r²SCAN + SOC run on Ca3Si9B36C (R3m), holes finished: S (900 K, doping 1e+18 cm⁻³) = 694 μV K⁻¹, S (900 K, doping 1e+19 cm⁻³) = 496 μV K⁻¹, S (900 K, doping 1e+20 cm⁻³) = 299 μV K⁻¹, S (900 K, doping 1e+21 cm⁻³) = 114 μV K⁻¹
r²SCAN + SOC run on LaTaS4 (I4_1/amd), mobile electrons finished: S (900 K, doping 1e+18 cm⁻³) = -607 μV K⁻¹, S (900 K, doping 1e+19 cm⁻³) = -410 μV K⁻¹, S (900 K, doping 1e+20 cm⁻³) = -219 μV K⁻¹, S (900 K, doping 1e+21 cm⁻³) = -61 μV K⁻¹
r²SCAN + SOC run on Ca(OH)2 (P-3m1), electrons finished: S (900 K, doping 1e+18 cm⁻³) = -548 μV K⁻¹, S (900 K, doping 1e+19 cm⁻³) = -351 μV K⁻¹, S (900 K, doping 1e+20 cm⁻³) = -167 μV K⁻¹
r²SCAN + SOC run on Ag2ZnSnS4 (I-4), holes (remark: The undoped crystal's own electrons and holes change the coefficient by 10 μV/K or more up to 10¹⁸ per cm³ at 900 K, and the second set's often at heavier doping and lower temperature too. Those values hang on the gap, and on giving electrons and holes the same relaxation time. r2SCAN usually makes a gap too narrow. HSE06 gives these bands a gap of 1.63 eV) finished: S (900 K, doping 1e+18 cm⁻³) = 600 μV K⁻¹, S (900 K, doping 1e+19 cm⁻³) = 537 μV K⁻¹, S (900 K, doping 1e+20 cm⁻³) = 344 μV K⁻¹, S (900 K, doping 1e+21 cm⁻³) = 170 μV K⁻¹
r²SCAN + SOC run on ZrTiO4 (P1), electrons (remark: The electrons are so heavy that they may hop rather than move in bands, which the calculation assumes) finished: S (900 K, doping 1e+18 cm⁻³) = -809 μV K⁻¹, S (900 K, doping 1e+19 cm⁻³) = -611 μV K⁻¹, S (900 K, doping 1e+20 cm⁻³) = -412 μV K⁻¹, S (900 K, doping 1e+21 cm⁻³) = -215 μV K⁻¹
r²SCAN + SOC run on Sn5O2(PO4)2 (P-1), holes finished: S (900 K, doping 1e+18 cm⁻³) = 753 μV K⁻¹, S (900 K, doping 1e+19 cm⁻³) = 555 μV K⁻¹, S (900 K, doping 1e+20 cm⁻³) = 358 μV K⁻¹, S (900 K, doping 1e+21 cm⁻³) = 174 μV K⁻¹
HSE06 + SOC run on Au2O(SeO3)2 (Pba2), holes (remark: The holes are so heavy that they may hop rather than move in bands, which the calculation assumes) finished: S (900 K, doping 1e+18 cm⁻³) = 837 μV K⁻¹, S (900 K, doping 1e+19 cm⁻³) = 638 μV K⁻¹, S (900 K, doping 1e+20 cm⁻³) = 440 μV K⁻¹, S (900 K, doping 1e+21 cm⁻³) = 239 μV K⁻¹
r²SCAN + SOC run on In3VO7 (Cmcm), holes finished: S (900 K, doping 1e+18 cm⁻³) = 831 μV K⁻¹, S (900 K, doping 1e+19 cm⁻³) = 634 μV K⁻¹, S (900 K, doping 1e+20 cm⁻³) = 436 μV K⁻¹, S (900 K, doping 1e+21 cm⁻³) = 241 μV K⁻¹
r²SCAN + SOC run on HfSn(PO4)2 (C2/m), mobile electrons finished: S (900 K, doping 1e+18 cm⁻³) = -799 μV K⁻¹, S (900 K, doping 1e+19 cm⁻³) = -600 μV K⁻¹, S (900 K, doping 1e+20 cm⁻³) = -401 μV K⁻¹, S (900 K, doping 1e+21 cm⁻³) = -199 μV K⁻¹
HSE06 + SOC run on Rb3BAs2 (C2/c), electrons finished: S (900 K, doping 1e+18 cm⁻³) = -617 μV K⁻¹, S (900 K, doping 1e+19 cm⁻³) = -421 μV K⁻¹, S (900 K, doping 1e+20 cm⁻³) = -241 μV K⁻¹, S (900 K, doping 1e+21 cm⁻³) = -90 μV K⁻¹
r²SCAN + SOC run on CaAsO3 (P-1), mobile electrons finished: S (900 K, doping 1e+18 cm⁻³) = -777 μV K⁻¹, S (900 K, doping 1e+19 cm⁻³) = -579 μV K⁻¹, S (900 K, doping 1e+20 cm⁻³) = -381 μV K⁻¹, S (900 K, doping 1e+21 cm⁻³) = -188 μV K⁻¹
r²SCAN + SOC run on Na3AlP2 (Ibam), mobile electrons finished: S (900 K, doping 1e+18 cm⁻³) = -643 μV K⁻¹, S (900 K, doping 1e+19 cm⁻³) = -446 μV K⁻¹, S (900 K, doping 1e+20 cm⁻³) = -255 μV K⁻¹, S (900 K, doping 1e+21 cm⁻³) = -99 μV K⁻¹
HSE06 + SOC run on CaWON2 (P1), holes finished: S (900 K, doping 1e+18 cm⁻³) = 705 μV K⁻¹, S (900 K, doping 1e+19 cm⁻³) = 506 μV K⁻¹, S (900 K, doping 1e+20 cm⁻³) = 309 μV K⁻¹, S (900 K, doping 1e+21 cm⁻³) = 117 μV K⁻¹
HSE06 + SOC run on RbBS2 (R-3c), holes finished: S (900 K, doping 1e+18 cm⁻³) = 716 μV K⁻¹, S (900 K, doping 1e+19 cm⁻³) = 518 μV K⁻¹, S (900 K, doping 1e+20 cm⁻³) = 322 μV K⁻¹, S (900 K, doping 1e+21 cm⁻³) = 136 μV K⁻¹
HSE06 + SOC run on BaZn(BO3)F (P-6), electrons finished: S (900 K, doping 1e+18 cm⁻³) = -546 μV K⁻¹, S (900 K, doping 1e+19 cm⁻³) = -349 μV K⁻¹, S (900 K, doping 1e+20 cm⁻³) = -165 μV K⁻¹
HSE06 + SOC run on AgMgInSe3 (Cm), mobile electrons finished: S (900 K, doping 1e+18 cm⁻³) = -401 μV K⁻¹, S (900 K, doping 1e+19 cm⁻³) = -213 μV K⁻¹, S (900 K, doping 1e+20 cm⁻³) = -77 μV K⁻¹
HSE06 + SOC run on Cd5ZnO6 (C2/m), mobile electrons finished: S (900 K, doping 1e+18 cm⁻³) = -404 μV K⁻¹, S (900 K, doping 1e+19 cm⁻³) = -224 μV K⁻¹, S (900 K, doping 1e+20 cm⁻³) = -78 μV K⁻¹
HSE06 + SOC run on InAlSnF6 (Cm), mobile electrons finished: S (900 K, doping 1e+18 cm⁻³) = -716 μV K⁻¹, S (900 K, doping 1e+19 cm⁻³) = -518 μV K⁻¹, S (900 K, doping 1e+20 cm⁻³) = -325 μV K⁻¹, S (900 K, doping 1e+21 cm⁻³) = -157 μV K⁻¹
HSE06 + SOC run on tetradymite (Bi2Te2S) (R-3m), mobile electrons finished: S (900 K, doping 1e+19 cm⁻³) = -132 μV K⁻¹, S (900 K, doping 1e+20 cm⁻³) = -104 μV K⁻¹
HSE06 + SOC run on AgAuAl2O4 (P-6m2), mobile electrons finished: S (900 K, doping 1e+18 cm⁻³) = -599 μV K⁻¹, S (900 K, doping 1e+19 cm⁻³) = -404 μV K⁻¹, S (900 K, doping 1e+20 cm⁻³) = -213 μV K⁻¹, S (900 K, doping 1e+21 cm⁻³) = -58 μV K⁻¹
r²SCAN + SOC run on BiInS3 (Pnma), holes finished: S (900 K, doping 1e+18 cm⁻³) = 810 μV K⁻¹, S (900 K, doping 1e+19 cm⁻³) = 619 μV K⁻¹, S (900 K, doping 1e+20 cm⁻³) = 422 μV K⁻¹, S (900 K, doping 1e+21 cm⁻³) = 227 μV K⁻¹